{"compound": "ordered Ta0.8Nb0.2Rh", "space_group": "No. 123", "method": "DFT-r2SCAN", "average volume of tantalum atoms by Bader partitioning [Å3]": 13.8, "average volume of niobium atoms by Bader partitioning [Å3]": 13.8, "average volume of rhodium atoms by Bader partitioning [Å3]": 17.5}